Cu3Nb7O19 (space group C2) was studied in r2SCAN+U, where its conventional cell volume (Z = 2) equals 692.5 Å³.
cubic O4SiSr2 (space group Fd-3m) was studied in r²SCAN, where its conventional cell volume (56 atoms) equals 782.3 Å³.
Within r²SCAN, RbTcF6 (space group Fm-3m) is found to have a conventional cell volume (32 atoms) of 818.6 Å³ and a volume per atom of 25.58 Å³.
Within r²SCAN, Pd3Pb2Te2 (space group Pmmn) is found to have a conventional cell volume of 342.9 Å³, a number of atoms in the cell of 14 and a volume per atom of 24.49 Å³.
tetragonal CaIr4Si3 (space group P4/mmm) was studied in r²SCAN, where its conventional cell volume equals 127.0 Å³ and its number of formula units Z equals 1.
monoclinic AlCa3Sb4Sc (space group C2/m) was studied in r²SCAN, where its conventional cell volume (Z = 4) equals 1045 Å³ and its volume per atom equals 29.02 Å³.
Within r²SCAN, tetragonal Co3Ga4Mn (space group P4/mmm) (remark: doubtful) is found to have a conventional cell volume of 97.52 Å³ and a number of formula units Z of 1.
hexagonal KPd3Si2 (space group P6/mmm) was studied in r²SCAN, where its conventional cell volume (6 atoms) equals 108.7 Å³ and its volume per atom equals 18.12 Å³.